Simulation summary

* SrHf4N6 (Cmcm): r²SCAN, harmonic, at constant volume harmonic heat capacity at 298 K by r2SCAN 212 J/(mol K)
* rhombohedral V3Ru5CuGe (R-3m): r²SCAN, harmonic, at constant volume harmonic heat capacity at 298 K by r2SCAN 230 J/(mol K)
* YTaC2 (R-3m): r²SCAN+rVV10, harmonic, at constant volume harmonic heat capacity at 298 K by r2SCAN 76.8 J/(mol K)
* Y4AsTe3 (Cmmm): r²SCAN, harmonic, at constant volume harmonic heat capacity at 298 K by r2SCAN 192.8 J/(mol K)
* cubic SrPtSi (P213): r²SCAN+rVV10, harmonic, at constant volume harmonic heat capacity at 298 K by r2SCAN 69.0 J/(mol K)
* tetragonal Rb3W2Si2N8 (P-4m2): r²SCAN, harmonic, at constant volume harmonic heat capacity at 298 K by r2SCAN 276 J/(mol K)
* orthorhombic La2Ni2Zn (Immm): r²SCAN+rVV10, harmonic, at constant volume harmonic heat capacity at 298 K by r2SCAN 121.5 J/(mol K)
* Sr3LaAlNb4SiO14 (P21): r²SCAN, harmonic, at constant volume harmonic heat capacity at 298 K by r2SCAN 446 J/(mol K)